PET-MAD-S 1.6 (machine-learned potential) predicts that the Sr-Al-In-Sn compound Sr4Al3InSn4 in P3m1, trigonal has a volume of the unit cell of 355.7 Å³ and a number of atoms in the cell of 12.
rigid-ion Morse (force field) gives barium strontium zirconium oxide (BaSr2Zr3O9) in P4/mmm, tetragonal a volume of the unit cell of 217.7 Å³ and a number of formula units Z of 1.
r2SCAN gives Co2ZrSi in Cmcm a volume of the unit cell (Z = 4) of 221.3 Å³.
r2SCAN gives BaSr5As3 in P-1 a volume of the unit cell (72 atoms) of 2589 Å³.
r2SCAN gives CrB-type yttrium monosilicide a volume of the unit cell of 173.8 Å³ and a number of atoms in the cell of 8.
r2SCAN+D3(BJ)-ATM gives Cs3CuF6 in P-1 a volume of the unit cell of 202.1 Å³, a number of atoms in the cell of 10 and a volume per atom of 20.21 Å³.
PET-OMat-S (machine-learned potential) gives Zr2CH in R-3m, rhombohedral a volume of the unit cell (hexagonal axes) of 154.5 Å³ and a number of atoms in the cell of 12.
HSEsol predicts that TiRu2CN2 in Cm, monoclinic (remark: doubtful: it relaxed to a cell whose proportions differ from the given one's by over 8%) has a volume of the unit cell of 118.6 Å³, a number of formula units Z of 2 and a volume per atom of 9.884 Å³.
r2SCAN predicts that Hf4GaC2 in Cmcm has a volume of the unit cell of 440.2 Å³, a number of atoms in the cell of 28 and a volume per atom of 15.72 Å³.
PET-OMat-S (machine-learned potential) predicts that MgZn5S4Se2 in P3m1, trigonal has a volume of the unit cell (Z = 1) of 261.5 Å³.
MACE-MPA-0 (machine-learned potential) predicts that strontium plumbate in Pm-3m, cubic has a volume of the unit cell of 78.77 Å³, a number of atoms in the cell of 5 and a volume per atom of 15.75 Å³.
PBEsol gives the Ta-Mo-Ga compound Ta2MoGa2 in P4/mbm, tetragonal a volume of the unit cell of 157.4 Å³ and a number of atoms in the cell of 10.
r2SCAN gives calcium gallium phosphide (CaGa2P2) in P63/mmc, hexagonal a volume of the unit cell (10 atoms) of 209.3 Å³.
LDA predicts that Sn5C3Si2 in Cm has a volume of the unit cell of 381.7 Å³ and a number of atoms in the cell of 20.
MACE-MPA-0+D3(BJ) (machine-learned potential) gives Sr3Bi2O4Te2 in R-3m a volume of the unit cell (hexagonal axes, 33 atoms) of 703.1 Å³.
AM05 predicts that HfGeTe in P4/nmm has a volume of the unit cell of 125.6 Å³, a number of formula units Z of 2 and a volume per atom of 20.93 Å³.
r2SCAN+rVV10 predicts that ZrMnFeP2 in F222 has a volume of the unit cell (20 atoms) of 255.7 Å³.
LDA+U predicts that cerium oxytelluride in P-3m1, trigonal has a volume of the unit cell of 104.2 Å³ and a number of formula units Z of 1.
MS2 predicts that the Zr-Au-Al compound ZrAuAl5 in P4/mmm, tetragonal has a volume of the unit cell of 124.2 Å³ and a number of atoms in the cell of 7.
r2SCAN gives yttrium chromium sulfide (Y2Cr3S12) in P-1, triclinic a volume of the unit cell of 352.4 Å³, a number of formula units Z of 1 and a volume per atom of 20.73 Å³.
r2SCAN gives indium arsenate in Pbcn, orthorhombic a volume of the unit cell (Z = 4) of 264.5 Å³ and a volume per atom of 11.02 Å³.
r2SCAN gives orthorhombic strontium hydride a volume of the unit cell (Z = 4) of 178.0 Å³.
r2SCAN predicts that zirconium nickel silicide (Zr2NiSi) in Amm2, orthorhombic has a volume of the unit cell of 139.6 Å³ and a number of atoms in the cell of 8.
LDA gives NaK3S2 in Fd-3m a volume of the unit cell (96 atoms) of 2687 Å³.